triclinic PbNiF8 (space group #2) by GGA-PBE -> volume of the conventional unit cell 151.5 Å³, number of atoms in the cell 10, volume per atom 15.15 Å³